Simulation summary

## CuInS₃Zr in P2₁/m, No. 11
r2SCAN meta-GGA results
bulk-to-shear modulus ratio: 1.76
longitudinal acoustic velocity: 3.95 km s⁻¹
shear sound velocity: 2.25 km s⁻¹
mean sound speed: 2.50 km s⁻¹
Debye temperature TD: 265 K
minimum lattice thermal conductivity κ_min: 0.60 W/m·K